hexagonal GaYO3 (P63cm) | DFT-r2SCAN | calculated E_gap: 3.68 eV